Task: estimate the r2SCAN+rVV10 result for a film of cubic ZnS (100) on monoclinic BiVO4 (010).
Answer: separation work 0.860 J m⁻², shortest interatomic distance across the interface 2.13 Å and interface dipole Δ 0.348 eV